1. chromium(III) phosphide [No. 187]: r²SCAN 3d-projected electron count per Cr site in the occupied bands 5.5, occupied Cr 3d band center relative to the Fermi level -2.50 eV, 3p-projected electron count per P site in the occupied bands 3.4, occupied P 3p band center relative to the Fermi level -4.81 eV
2. Ba2V4Te3O18 [No. 15]: HSE calculated electronic band gap 4.20 eV
3. magnesium aluminum telluride (MgAl2Te4) [No. 121]: r²SCAN+rVV10 magnesium electric field gradient (V_zz) -0.34 ×10²¹ V/m², asymmetry parameter of the electric field gradient at Mg 0.00, magnitude of e²qQ/h at the Mg site 1.65 MHz, frequency of the uppermost Mg NQR line 0.494 MHz, aluminum electric field gradient (V_zz) 0.092 ×10²¹ V/m², asymmetry parameter of the electric field gradient at Al 0.00
4. Cd2AlNO2 [No. 36]: SevenNet-l3i5 (machine-learned potential) bulk modulus K 119 GPa
5. Ba10Sr6Ca [P-31m]: r²SCAN ΔH_f 0.04 eV atom⁻¹
6. amorphous Si63Ta30Y7 oxide: r²SCAN (remark: a learned potential made the glass) E_form -2.978 eV atom⁻¹
7. RhSiSe [No. 61]: HSE06 with spin-orbit coupling where it matters, at 300 K density of states effective mass of holes calculated with the HSE06 hybrid functional 1.62 m_e
8. indium rhodium oxide (InRhO3) [No. 62]: revTPSS ΔH_f -1.12 eV atom⁻¹
9. TiCoCuAl intermetallic [No. 216], Zn_{Cu}, 1/8 substitution: TM electronic density of states near the Fermi level (within about 0.4 eV) 0.726 states/eV per atom
10. hafnium molybdenum niobium nitride (HfMo2NbN4) [No. 25]: PET-OMat-S (machine-learned potential) bulk modulus K 306 GPa
11. lithium manganese arsenide (LiMnAs) [No. 129]: r²SCAN shifted to the HSE06 gap calculated optical absorption onset relative to E_g 0.71 eV, optical absorption edge at 10 μm⁻¹ (direct transitions only) 2.47 eV, optical absorption coefficient for vertical transitions at a wavelength of 589 nm 0.80 per μm, photovoltaic efficiency limit of a 0.5 μm film from direct optical transitions 12.9 %
12. thallium plutonium titanium telluride (Tl3Pu2TiTe6) [No. 12]: r²SCAN+rVV10 shifted to the HSE06 gap calculated optical absorption onset relative to E_g 0.48 eV, optical absorption edge at 10 μm⁻¹ (direct transitions only) 1.68 eV, optical absorption coefficient for vertical transitions at a wavelength of 589 nm 15 per μm, photovoltaic efficiency limit of a 0.5 μm film from direct optical transitions 18.1 %
13. yttrium scandium rhenium telluride (Y3Sc3ReTe2) [No. 189]: r²SCAN 5s-projected electron count per Te site in the occupied bands 1.6, occupied Te 5s band center relative to the Fermi level -12.93 eV, 5p-projected electron count per Te site in the occupied bands 4.5, occupied Te 5p band center relative to the Fermi level -4.74 eV
14. lanthanum gallium antimonide (LaGaSb2) [No. 20]: r²SCAN+rVV10 average Bader charge of La 1.50 e, average Bader charge of Ga 0.06 e, average Bader charge of Sb -0.78 e
15. glassy Al50N50, Ag_{i}: HSE (remark: this method missed its lab check in oxides; a learned potential made the glass; only 2 of 6 sites gave a value) std. dev. over sites, vertical level vs. VBM, +3 → +2 0.32 eV
16. (001) calcium D-gluconate surface [No. 5], outermost layer H, subsurface O: r²SCAN+rVV10 outward displacement of the outermost H atoms relative to the slab centre 0.03 angstrom